formula, space group, method, density of states at the Fermi level [per eV per atom]
IrLa3Pt, "C2/m, no. 12", r2SCAN, 0.67
Al3C3W4Y2, "C2/c, no. 15", r2SCAN, 0.49
In5Ti4Zn2, "P2/m, no. 10", r2SCAN, 0.31
TaCoB3, Cmcm, r2SCAN, 0.24
Nb6Rh2Ti, "C2/m, no. 12", r2SCAN, 0.61
La2MnNiSi4, "Amm2, no. 38", r2SCAN, 0.42
NNi3Pd, "Cmmm, no. 65", r2SCAN, 0.95
Fe5Ta6W, "Cmmm, no. 65", r2SCAN, 0.67
CuRh2Sc4Zn, "R-3m, no. 166", r2SCAN, 0.61
Cd4KSb3, "R-3m, no. 166", r2SCAN+rVV10, 0.032
Pd2Te2Y5, "Cmce, no. 64", r2SCAN+rVV10, 0.84
CaGe2IrZn, "I-4m2, no. 119", r2SCAN, 0.49
C2La2O, "C2/c, no. 15", r2SCAN, 0.30
PtRuTi2, "P4/mmm, no. 123", r2SCAN, 1.02
Al2LaPt2, "P4/nmm, no. 129", r2SCAN, 0.75
Cu5Ge4, "C2, no. 5", r2SCAN, 0.32